First-principles data

When neutral F$_\text{i}$ in CeO$_2$ (space group I4$_1$/amd, tetragonal) (cerium-rich, 30 atoms/cell) is calculated with r2SCAN+D3(BJ)-ATM (remark: doubtful: it includes the strain energy of another functional's geometry), the energy of formation is -1.00 eV.
We ran r2SCAN on BiBaCs (space group P$\bar{6}$2m, hexagonal) and found that its computed minimum direct band gap is 0.59 eV.